Calculations on CrIn2TeO8 (Cmmm, no. 65) (at 300 K) with r²SCAN yield an ω at 50% κph accumulation (100 nm grains) of 113 cm^-1 and an ω at 90% κph accumulation (100 nm grains) of 250 cm^-1.
With r2SCAN+U, we obtain for SrLaNiO4 (Cmcm) (at 300 K) an ω at 50% κph accumulation (100 nm grains) of 116 cm^-1 and an ω at 90% κph accumulation (100 nm grains) of 503 cm^-1.
With r2SCAN+rVV10, we obtain for SrMg2Sb2 (P-3m1) (at 600 K) an ω at 50% κph accumulation (100 nm grains) of 65 cm^-1 and an ω at 90% κph accumulation (100 nm grains) of 99 cm^-1.
Calculations on Ta2Mg3O8 (Cmce, no. 64) (at 300 K) with r²SCAN yield an ω at 50% κph accumulation (100 nm grains) of 74 cm^-1 and an ω at 90% κph accumulation (100 nm grains) of 244 cm^-1.
With r2SCAN+U, we obtain for NiSr2SbO6 (I4/m, no. 87) (at 300 K) an ω at 50% κph accumulation (100 nm grains) of 90 cm^-1 and an ω at 90% κph accumulation (100 nm grains) of 300 cm^-1.
With r2SCAN+rVV10, we obtain for In2CaTe4 (I422, no. 97) (at 300 K) an ω at 50% κph accumulation (100 nm grains) of 38 cm^-1 and an ω at 90% κph accumulation (100 nm grains) of 165 cm^-1.
With r2SCAN+U, we obtain for NiGeO3 (R-3, no. 148) (at 600 K) an ω at 50% κph accumulation (100 nm grains) of 113 cm^-1 and an ω at 90% κph accumulation (100 nm grains) of 253 cm^-1.
With r²SCAN, we obtain for LaAg2O4 (C2/c) (at 300 K) an ω at 50% κph accumulation (100 nm grains) of 72 cm^-1 and an ω at 90% κph accumulation (100 nm grains) of 156 cm^-1.
Calculations on CrSc2TeO8 (Cmmm, no. 65) (at 600 K) with r²SCAN yield an ω at 50% κph accumulation (100 nm grains) of 117 cm^-1 and an ω at 90% κph accumulation (100 nm grains) of 330 cm^-1.
Calculations on AgZnRhF6 (P-31c) (at 300 K) with r²SCAN yield an ω at 50% κph accumulation (100 nm grains) of 50 cm^-1 and an ω at 90% κph accumulation (100 nm grains) of 171 cm^-1.
Calculations on ZnGaSnSb3 (Imm2) (at 300 K) with r2SCAN+rVV10 yield an ω at 50% κph accumulation (100 nm grains) of 50 cm^-1 and an ω at 90% κph accumulation (100 nm grains) of 102 cm^-1.
With r2SCAN+rVV10, we obtain for Ba6Te3SeS2 (C2/m, no. 12) (at 300 K) an ω at 50% κph accumulation (100 nm grains) of 47 cm^-1 and an ω at 90% κph accumulation (100 nm grains) of 85 cm^-1.